DFT results

| Formula | Symmetry | System | Functional | Result |
|---|---|---|---|---|
| Zr4In2AlGa | Cmmm | (1,1) superlattice | r2SCAN+rVV10 | computed electronic band gap 0.00 eV |
| C11H9ClO4 | P21 | - | r2SCAN+rVV10 | electron band mass 7.70 mₑ |